First-principles data

Q: What does MACE-MPA-0 (machine-learned potential) give for NbPt₃Se₆Te₂ (P3m1) (remark: doubtful: it includes the strain energy of another functional's geometry)?
A: The formation energy from the elements is -0.4 eV per atom.

Task: estimate the r2SCAN+U result for LuV₂O₆ (P1̄).
Answer: elastic modulus c24 21.7 GPa, elastic modulus c25 6.0 GPa, elastic modulus c26 -27.4 GPa, elastic modulus c34 1.8 GPa, elastic modulus c35 17.9 GPa and elastic modulus c36 -14.7 GPa